{"compound": "IrCu", "space_group": "Pm3̄m", "method": "PBEsol+DMFT", "Sommerfeld coefficient γ [mJ/(mol K²)]": 12.190}
{"compound": "La2AgGa", "space_group": "P4/mmm", "method": "r2SCAN", "E_hull [meV atom⁻¹]": 24, "cohesive energy per atom [eV/atom]": 3.85, "density of states at the Fermi energy [per eV per atom]": 0.61, "Sommerfeld constant without mass enhancement [mJ/(mol K²)]": 5.80, "crystallographic density D_x [g/cm^3]": 6.94}
{"compound": "Co₃Ni₄Pt₄", "space_group": "Immm", "method": "r2SCAN", "E_hull [meV atom⁻¹]": 25, "cohesive energy per atom [eV/atom]": 5.15, "density of states at the Fermi energy [per eV per atom]": 0.92, "Sommerfeld constant without mass enhancement [mJ/(mol K²)]": 23.8, "crystallographic density D_x [g/cm^3]": 14.33, "heat of formation with spin-orbit effects included [eV/atom]": -0.094}
{"compound": "La₂Rh₃AgAs₄", "space_group": "P4̄m2", "method": "r2SCAN", "E_hull [meV atom⁻¹]": 57, "cohesive energy per atom [eV/atom]": 4.81, "density of states at the Fermi energy [per eV per atom]": 0.47, "Sommerfeld constant without mass enhancement [mJ/(mol K²)]": 11.1, "crystallographic density D_x [g/cm^3]": 8.56}
{"compound": "VNiAs", "space_group": "Pnma", "method": "r2SCAN", "E_hull [meV atom⁻¹]": 0.0, "cohesive energy per atom [eV/atom]": 4.57, "density of states at the Fermi energy [per eV per atom]": 0.41, "Sommerfeld constant without mass enhancement [mJ/(mol K²)]": 2.91, "crystallographic density D_x [g/cm^3]": 7.72}
{"compound": "Zn₂GeSiN₄", "space_group": "I4̄", "method": "r2SCAN", "Cv (T = 50 K) [J/(mol K)]": 14.4, "Cv (T = 100 K) [J/(mol K)]": 48.0, "Cv (T = 200 K) [J/(mol K)]": 98.4, "Cv (T = 298 K) [J/(mol K)]": 132.8, "Cv (T = 600 K) [J/(mol K)]": 176.8, "Cv (T = 1000 K) [J/(mol K)]": 190.4}
{"compound": "VW", "space_group": "Fd-3m", "system": "2 + 2 superlattice", "method": "PBEsol+DMFT", "Sommerfeld coefficient γ [mJ/(mol K²)]": 5.696}
{"compound": "Sc₂RuAl₄Ge₂", "space_group": "I4/mmm", "method": "r2SCAN", "E_hull [meV atom⁻¹]": 18, "cohesive energy per atom [eV/atom]": 4.72, "density of states at the Fermi energy [per eV per atom]": 0.41, "Sommerfeld constant without mass enhancement [mJ/(mol K²)]": 8.73, "crystallographic density D_x [g/cm^3]": 4.63}
{"compound": "YHfPt4Ga2", "space_group": "P-6m2", "method": "r2SCAN", "E_hull [meV atom⁻¹]": 26, "cohesive energy per atom [eV/atom]": 5.96, "density of states at the Fermi energy [per eV per atom]": 0.43, "Sommerfeld constant without mass enhancement [mJ/(mol K²)]": 8.16, "crystallographic density D_x [g/cm^3]": 13.79, "heat of formation with spin-orbit effects included [eV/atom]": -1.075}
{"compound": "Cs₆Rb₃Al₃H₄F₁₄", "space_group": "Immm", "method": "a learned potential, harmonic, on a structure that the potential relaxed and DFT didn't", "MLIP ratio of the top to the bottom of the first phonon gap (1 if gapless)": 1.43, "zero-point vibrational energy (ZPVE) from a machine-learning interatomic potential [meV atom⁻¹]": 59.1, "harmonic lattice entropy at 298 K from ML force field phonons [J/(mol K)]": 894}
{"compound": "KAm₂Br₆", "space_group": "P3̄1m", "method": "r2SCAN+rVV10", "E_hull [meV atom⁻¹]": 32, "cohesive energy per atom [eV/atom]": 3.66, "density of states at the Fermi energy [per eV per atom]": 0.57, "Sommerfeld constant without mass enhancement [mJ/(mol K²)]": 11.97, "crystallographic density D_x [g/cm^3]": 4.97, "heat of formation with spin-orbit effects included [eV/atom]": -1.973}
{"compound": "Sc₃ZnGa", "space_group": "Cmcm", "method": "r2SCAN", "E_hull [meV atom⁻¹]": 48, "cohesive energy per atom [eV/atom]": 3.72, "density of states at the Fermi energy [per eV per atom]": 0.58, "Sommerfeld constant without mass enhancement [mJ/(mol K²)]": 6.85, "crystallographic density D_x [g/cm^3]": 4.52}